Calculated properties

## rhombohedral samarium gallium telluride Sm2Ga2Te in R-3m
HSE06 results
volume: 25 Å³ per atom

## hexagonal strontium platinum boride SrPt2B in P6222
r²SCAN results
mean Bader charge (Sr): 1.40 e
mean Bader charge (Pt): -0.82 e
mean Bader charge (B): 0.23 e

## FeTcF6 in P-1
r2SCAN+U results
other spins edge below the valence band top: 1.95 eV
other spins edge above the conduction band bottom: 0.91 eV

## C12H8N2O6S in P21
r2SCAN+rVV10 results
electrons per atom (filled shells, N 2p): 1.8
band centre from the valence band top (filled shells, N 2p): -7.54 eV
electrons per atom (filled shells, S 3p): 1.7
band centre from the valence band top (filled shells, S 3p): -6.68 eV